First-principles data

r2SCAN+D3(BJ) gives Sn₂TiSe₆ (space group R3̄, #148) a frequency of the lowest Γ-point optical mode (negative values denote imaginary frequencies) of -56.31 cm^-1.
PBEsol predicts that LiTlO (space group Pmmn) has a frequency of the lowest Γ-point optical mode (negative values denote imaginary frequencies) of 17.32 cm^-1.
r²SCAN predicts that Pb₃Mg₃Se₅Te (space group P3m1, #156) (with the lattice vectors of Cd₃Mg₃Se₅Te) has a frequency of the lowest Γ-point optical mode (negative values denote imaginary frequencies) of -39.00 cm^-1.
rVV10 gives MgVPO₂F₈ (space group Cm, #8) a frequency of the lowest Γ-point optical mode (negative values denote imaginary frequencies) of 30.55 cm^-1.
MACE-MPA-0 (machine-learned potential) predicts that Pt₄Pd₄Ga (space group I4/mmm, #139) has a frequency of the lowest Γ-point optical mode (negative values denote imaginary frequencies) of 80.56 cm^-1.
r²SCAN predicts that BaMg2Hg3O6 (space group C2/m) has a frequency of the lowest Γ-point optical mode (negative values denote imaginary frequencies) of 32.27 cm^-1.
r²SCAN gives LiHSe (space group Cc) (+0.8% uniaxial strain along [001]) a frequency of the lowest Γ-point optical mode (negative values denote imaginary frequencies) of 79.48 cm^-1.
PBEsol gives YbNi₂Si₂ (space group I4/mmm, #139) ((100) plane strained biaxially by +0.75%) a frequency of the lowest Γ-point optical mode (negative values denote imaginary frequencies) of 129.7 cm^-1.